AsMg3N (R-3c, no. 167)
functional: DFT-r2SCAN
electrons per atom (filled shells, As 4s): 1.8
band centre from the valence band top (filled shells, As 4s): -10.39 eV
electrons per atom (filled shells, As 4p): 5.0
band centre from the valence band top (filled shells, As 4p): -2.16 eV
electrons per atom (filled shells, N 2p): 5.1
band centre from the valence band top (filled shells, N 2p): -2.97 eV